[r²SCAN] Zr4GeN2 (Cmcm), (130) slab, terminated by Ge over Zr: Ge surface-atom displacement along the outward normal, referenced to the slab center = 0.22 Å
[r²SCAN] CrDyO4 zircon, (100) slab, terminated by O over DyCrO2: O surface-atom displacement along the outward normal, referenced to the slab center = -0.02 Å
[r2SCAN+rVV10] Ba3Al2As4 (Pnma), (001) surface, ending in As over 2 Al: As surface-atom displacement along the outward normal, referenced to the slab center = -0.01 Å
[r²SCAN] Cr3N2 (R-3c), (01-12) slab, terminated by Cr over N: Cr surface-atom displacement along the outward normal, referenced to the slab center = -0.10 Å